Computed values

amorphous B44Si39Ca17 oxide; r²SCAN+rVV10 (remark: a learned potential made the glass); harmonic heat capacity (500 K) 1.03 J/(g K); harmonic heat capacity (600 K) 1.11 J/(g K)